DFT results

Q: What does r2SCAN give for MoCo(10-1) surface (space group P21/m, monoclinic)?
A: The work function φ is 4.08 eV.